SrMn(CO₃)₂ in P1̄; r2SCAN+U; unit cell volume 240.4 Å³; number of formula units Z 2
Co4CuPt3Ni6 in P1; EAM (force field); conventional cell volume (Z = 1) 161.6 Å³
B1 strontium sulfide; PBE; unit cell volume 225.7 Å³; number of atoms in the cell 8; volume per atom 28.22 Å³
BeAl in P-6m2; PBE; conventional cell volume (2 atoms) 25.63 Å³; volume per atom 12.82 Å³